| crystal | symmetry | functional | result |
|---|---|---|---|
| RbLu2F7 | I-4m2 | DFT-r2SCAN | volume of the conventional unit cell (40 atoms) 712.4 Å³ |
| InSbSTe2 | R3m | PBEsol+D3(BJ) | volume of the conventional unit cell (hexagonal axes, 15 atoms) 398.7 Å³ |
| Hf2ZrSi2N5 | I4/mmm | DFT-PBE | volume of the conventional unit cell (Z = 2) 219.3 Å³ |
| AuSb2 | Pa-3 | DFT-r2SCAN | volume of the conventional unit cell (12 atoms) 305.4 Å³ |
| ZnGa2S2Se2 | P1 | DFT-r2SCAN | volume of the conventional unit cell 158.0 Å³; number of formula units Z 1 |
| Ti2CuAl | Pmmm | BEEF-vdW | volume of the conventional unit cell (Z = 1) 61.34 Å³ |
| CaSb2SnO6 | R3 | DFT-PBEsol | volume of the conventional unit cell (hexagonal axes) 470.6 Å³; number of formula units Z 3 |
| RuCoCu2Al6 | P3m1 | PET-OMat-S (machine-learned potential) | volume of the conventional unit cell (10 atoms) 148.1 Å³ |
| Cu2ZnSiSe3S | Cm | DFT-HSE06 | volume of the conventional unit cell 330.2 Å³; number of formula units Z 2 |
| Bi2ScAlO6 | I4/m | SevenNet-0 (machine-learned potential) | volume of the conventional unit cell (Z = 2) 241.9 Å³ |
| HgSb4S8 | C2/c | SCAN | volume of the conventional unit cell 2573 Å³; number of formula units Z 8 |
| YScRhNi | F-43m | DFT-r2SCAN | volume of the conventional unit cell 286.5 Å³; number of atoms in the cell 16; volume per atom 17.91 Å³ |